First-principles data

HSE06 + SOC predicts that hole transport in In4Se3 [Pnnm] has a thermopower at 900 K for a doping level of 1e+18 cm⁻³ of 154 μV K⁻¹, a thermopower at 900 K for a doping level of 1e+19 cm⁻³ of 314 μV K⁻¹, a thermopower at 900 K for a doping level of 1e+20 cm⁻³ of 151 μV K⁻¹ and a thermopower at 900 K for a doping level of 1e+21 cm⁻³ of 68 μV K⁻¹.

DFT-r2SCAN gives Sc6N5 [C2/m] a volumetric mass density of 4.09 g cm⁻³, a signed distance to the hull of all other phases (positive above) of -18 meV/atom, a cohesive energy of the solid of 6.38 eV/atom and a density of states at the Fermi energy of 0.20 per eV per atom.

DFT-r2SCAN gives PbZrO3 [P21/c] a B/G of 2.23, a longitudinal sound velocity of 4.38 km s⁻¹, a transverse sound velocity of 2.32 km s⁻¹, an average sound velocity of 2.59 km s⁻¹, a Debye temperature of 313 K and a κ_min of 0.82 W/mK.

HSE06 + SOC predicts that Sr3In4Pb [Cmcm] has a Seebeck coefficient at zero doping and T = 300 K of 2 μV K⁻¹, a Seebeck coefficient at zero doping and T = 600 K of 3 μV K⁻¹ and a Seebeck coefficient at zero doping and T = 900 K of 4 μV K⁻¹.

DFT-HSE06 predicts that a nickel-for-aluminum substitution (Ni_Al) in BaAl2Te4 [P4/nbm] (site 2c at 0.75 0.25 0) has a charge-state transition level (0/+) referenced to the VBM of 0.07 eV, a donor ionization energy (0/+) of 2.18 eV, an acceptor ionization energy (-/0) of 0.66 eV, a charge-state transition level (-/0) under the CBM of 1.59 eV, a charge-state transition level (2-/-) referenced to the VBM of 2.23 eV and a charge-state transition level (2-/-) under the CBM of 0.02 eV.

DFT-r2SCAN predicts that TaON [C2/m] has a high-frequency relative permittivity of 6.72, an ionic permittivity of 27.9, an optical index n of 2.59, an optical anisotropy Δn of 0.228, a sub-gap reflectivity R of 0.196 and an electronic dipole polarizability of 6.32 Å³ per formula unit.

DFT-HSE06 gives LiMnSb [P4/nmm] a theoretical band-gap energy of 1.0 eV.

DFT-HSE06 predicts that MgCd3S3Se [Pmmm] (+1.5% biaxial strain in the (100) plane, other dimensions held) has a theoretical lowest direct band-gap energy E_dir of 0.977 eV, an E(ε) − E(0) of 4.247 meV/atom and a mean in-plane normal stress in the tension-positive convention of 2.528 GPa.